DFT results

According to r2SCAN, Nb on Al's site in amorphous Zr2Al2O7 (mean over sites, Fermi level at the valence band's top, against bcc Nb and fcc Al) (remark: the same calculation in HSE06 failed its lab check; a learned potential made the glass) has a formation energy of the +2 charge state of -2.64 eV, a formation energy of the +1 charge state of -0.03 eV, a formation energy of the 0 charge state of 3.27 eV and a formation energy of the -1 charge state of 6.89 eV.
At the r2SCAN level, C on Si's site in amorphous Si3N4 (mean over sites, Fermi level at the valence band's top, against graphite and Si) (remark: the same calculation in HSE06 failed its lab check in oxides; a learned potential made the glass) shows a formation energy of the +1 charge state of 4.41 eV, a formation energy of the 0 charge state of 4.45 eV, a formation energy of the -1 charge state of 6.72 eV and a formation energy of the -2 charge state of 8.47 eV.
At the RPA+ on HSE06's orbitals level, a neutral O vacancy (on the site with bonds of Ga 1.94, In 2.21, In 2.21, In 2.23 Å) in ordered crystalline InGaZnO4 (charge state 0) (remark: this method missed its lab check) shows a defect formation energy (reference: ½ O2, isolated molecule) of 5.09 eV.
According to r2SCAN, Y incorporated on the La site in amorphous La2Si2O7 (averaged over sites, EF − Ev = 0, μ(Y) = E(hcp Y) and μ(La) = E(dhcp La) per atom) (remark: the same calculation in HSE06 failed its lab check; a learned potential made the glass) has a formation energy of the +1 charge state of -0.32 eV, a formation energy of the 0 charge state of -0.15 eV and a formation energy of the -1 charge state of 4.29 eV.
According to r2SCAN, F incorporated on the O site in amorphous Si2N2O (average over sites, Fermi level at the valence band maximum, referenced to the F2 and O2 molecules) (remark: the same calculation in HSE06 failed its lab check in oxides; a learned potential made the glass) has a formation energy of the +1 charge state of -0.19 eV, a formation energy of the 0 charge state of 2.05 eV and a formation energy of the -1 charge state of 4.13 eV.
According to HSE06, Cl on O's site in amorphous Y2O3 (mean over sites, Fermi level at the valence band's top, against Cl2 molecules and O2 molecules) (remark: this method failed its lab check; a learned potential made the glass; the carrier often lies away from the defect) has a formation energy of the 0 charge state of 3.68 eV and a formation energy of the -1 charge state of 8.31 eV.
At the r2SCAN level, Lu incorporated on the Ta site in amorphous Ta2O5 (averaged over sites, EF = E_VBM, μ_Lu from hcp Lu and μ_Ta from bcc Ta) (remark: the same calculation in HSE06 failed its lab check; a learned potential made the glass) shows a formation energy of the 0 charge state of 2.29 eV, a formation energy of the -1 charge state of 3.63 eV and a formation energy of the -2 charge state of 4.37 eV.
At the r2SCAN level, F incorporated on the O site in amorphous GeO2 (average over sites, Fermi level at the valence band maximum, referenced to the F2 and O2 molecules) (remark: the same calculation in HSE06 failed its lab check; a learned potential made the glass) shows a formation energy of the +1 charge state of -2.25 eV, a formation energy of the 0 charge state of 0.70 eV and a formation energy of the -1 charge state of 3.44 eV.
At the r2SCAN level, P incorporated on the O site in amorphous HfO2 (average over sites, Fermi level at the valence band maximum, references black phosphorus and molecular O2) (remark: the same calculation in HSE06 failed its lab check; a learned potential made the glass) shows a formation energy of the +1 charge state of 4.04 eV, a formation energy of the 0 charge state of 7.26 eV and a formation energy of the -1 charge state of 9.46 eV.
According to r2SCAN, interstitial Cl in amorphous SnO2 (mean over sites, Fermi level at the valence band's top, against Cl2 molecules) (remark: the same calculation in HSE06 failed its lab check; a learned potential made the glass) has a formation energy of the +1 charge state of 0.70 eV, a formation energy of the 0 charge state of 2.10 eV and a formation energy of the -1 charge state of 3.07 eV.
At the r2SCAN level, Ge incorporated on the Ti site in amorphous SrTiO3 (avg. over sites, EF = 0 at the VBM, references Ge (elemental) and Ti (hexagonal ω phase)) (remark: the same calculation in HSE06 failed its lab check; a learned potential made the glass) shows a formation energy of the +1 charge state of 4.34 eV, a formation energy of the 0 charge state of 4.55 eV, a formation energy of the -1 charge state of 8.00 eV and a formation energy of the -2 charge state of 10.88 eV.
According to r2SCAN, the Al self-interstitial in amorphous Al2HfO5 (EF = 0 at the VBM, Al reference state: fcc crystal, averaged over sites) (remark: the same calculation in HSE06 failed its lab check; a learned potential made the glass) has a formation energy of the +3 charge state of -8.46 eV, a formation energy of the +2 charge state of -4.91 eV and a formation energy of the +1 charge state of -1.61 eV.